Simulation summary

HSE06 run on Li2CaZrF8 in I-4 finished: calculated least direct gap = 8.59 eV, calculated band gap with spin-orbit coupling = 8.55 eV